Q: What does r²SCAN+U+rVV10 shifted to the HSE06 gap give for Li$_2$Mn(SO$_4$)$_2$·2H$_2$O [P2$_1$/c, no. 14]?
A: The RI (long-wavelength limit) is 1.58, the ε$_∞$ is 2.49, the refractive index at 589 nm is 1.59, the birefringence Δn at long wavelengths is 0.020, the 589 nm birefringence is 0.020 and the Abbe value is 80.

Q: What does r²SCAN+rVV10 shifted to the HSE06 gap give for LuLi$_3$I$_6$ [C2, no. 5]?
A: The RI (long-wavelength limit) is 2.04, the ε$_∞$ is 4.16, the refractive index at 589 nm is 2.10, the birefringence Δn at long wavelengths is 0.013, the 589 nm birefringence is 0.016 and the Abbe value is 22.

Q: What does r²SCAN shifted to the HSE06 gap give for NaMnAs [P4/nmm]?
A: The RI (long-wavelength limit) is 2.88, the ε$_∞$ is 8.31, the refractive index at 589 nm is 3.58, the birefringence Δn at long wavelengths is 0.255, the 589 nm birefringence is 0.347 and the direct absorption onset at α = 1 μm⁻¹ is 1.85 eV.

Task: estimate the r²SCAN shifted to the HSE06 gap result for Al$_5$CuSe$_8$ [C2, no. 5].
Answer: RI (long-wavelength limit) 2.39, ε$_∞$ 5.72, refractive index at 589 nm 2.53, birefringence Δn at long wavelengths 0.009, 589 nm birefringence 0.017 and direct absorption onset at α = 1 μm⁻¹ 2.66 eV

Task: estimate the r²SCAN shifted to the HSE06 gap result for Nb$_9$O$_{25}$P [C2, no. 5].
Answer: RI (long-wavelength limit) 2.15, ε$_∞$ 4.61, refractive index at 589 nm 2.22, birefringence Δn at long wavelengths 0.033, 589 nm birefringence 0.035 and Abbe value 22

Task: estimate the r²SCAN+U shifted to the HSE06 gap result for Ni$_2$MgRb$_3$F$_9$ [P$\bar{3}$m1, no. 164].
Answer: RI (long-wavelength limit) 1.52, ε$_∞$ 2.30, refractive index at 589 nm 1.53, birefringence Δn at long wavelengths 0.000, 589 nm birefringence 0.001 and Abbe value 86

Task: estimate the r²SCAN+rVV10 shifted to the HSE06 gap result for Dy$_4$N$_2$Te$_3$ [P2$_1$/c, no. 14].
Answer: RI (long-wavelength limit) 2.75, ε$_∞$ 7.54, refractive index at 589 nm 3.04, birefringence Δn at long wavelengths 0.152, 589 nm birefringence 0.247 and direct absorption onset at α = 1 μm⁻¹ 2.58 eV

Task: estimate the r²SCAN shifted to the HSE06 gap result for LaLiP$_4$O$_{12}$ [C2/c, no. 15].
Answer: RI (long-wavelength limit) 1.58, ε$_∞$ 2.50, refractive index at 589 nm 1.59, birefringence Δn at long wavelengths 0.028, 589 nm birefringence 0.029 and Abbe value 87

Q: What does r²SCAN+U shifted to the HSE06 gap give for CsTiS$_2$O$_8$ [P$\bar{1}$, no. 2]?
A: The RI (long-wavelength limit) is 1.63, the ε$_∞$ is 2.65, the refractive index at 589 nm is 1.65, the birefringence Δn at long wavelengths is 0.022, the 589 nm birefringence is 0.025 and the Abbe value is 38.

Q: What does r²SCAN+rVV10 shifted to the HSE06 gap give for BOS [P1]?
A: The RI (long-wavelength limit) is 2.04, the ε$_∞$ is 4.16, the refractive index at 589 nm is 2.13, the birefringence Δn at long wavelengths is 0.709, the 589 nm birefringence is 0.843 and the direct absorption onset at α = 1 μm⁻¹ is 3.32 eV.

Task: estimate the r²SCAN shifted to the HSE06 gap result for AuNaP$_2$ [C2/c, no. 15].
Answer: RI (long-wavelength limit) 3.17, ε$_∞$ 10.0, refractive index at 589 nm 3.80, birefringence Δn at long wavelengths 0.462, 589 nm birefringence 0.759 and direct absorption onset at α = 1 μm⁻¹ 1.29 eV

Q: What does r²SCAN+rVV10 shifted to the HSE06 gap give for Cs4La3PuS8 [R-3m]?
A: The RI (long-wavelength limit) is 2.08, the ε$_∞$ is 4.31, the refractive index at 589 nm is 2.15, the birefringence Δn at long wavelengths is 0.089, the 589 nm birefringence is 0.113 and the direct absorption onset at α = 1 μm⁻¹ is 2.80 eV.

Q: What does r²SCAN+rVV10 shifted to the HSE06 gap give for Na2NpSbTe4 [P2/m]?
A: The RI (long-wavelength limit) is 3.09, the ε$_∞$ is 9.57, the refractive index at 589 nm is 3.78, the birefringence Δn at long wavelengths is 0.327, the 589 nm birefringence is 0.849 and the direct absorption onset at α = 1 μm⁻¹ is 1.88 eV.

Task: estimate the r²SCAN+rVV10 shifted to the HSE06 gap result for In$_2$LaLiCl$_6$ [C2/m, no. 12].
Answer: RI (long-wavelength limit) 1.96, ε$_∞$ 3.85, refractive index at 589 nm 2.03, birefringence Δn at long wavelengths 0.029, 589 nm birefringence 0.032 and Abbe value 19

Task: estimate the r²SCAN shifted to the HSE06 gap result for RbBa2ReN4 [Pmn21].
Answer: RI (long-wavelength limit) 2.25, ε$_∞$ 5.08, refractive index at 589 nm 2.36, birefringence Δn at long wavelengths 0.033, 589 nm birefringence 0.040 and Abbe value 15

Task: estimate the r²SCAN+rVV10 shifted to the HSE06 gap result for Rb$_3$CsBr$_4$ [Cmmm, no. 65].
Answer: RI (long-wavelength limit) 1.61, ε$_∞$ 2.58, refractive index at 589 nm 1.63, birefringence Δn at long wavelengths 0.001, 589 nm birefringence 0.001 and Abbe value 38